| Compound | Symmetry | Case | Theory | Formation energy with Fermi level at valence band top (charge +1) [eV] | Formation energy with Fermi level at valence band top (charge 0) [eV] | Formation energy with Fermi level at valence band top (charge -1) [eV] |
|---|---|---|---|---|---|---|
| AgSnO(AsO4) | C2/c | N on O's site, site 8f at 0.1 0.21 0.62, in equilibrium with the phases into which the crystal would decompose | r²SCAN with HSE06 band edges | 3.15 | 3.75 | 5.28 |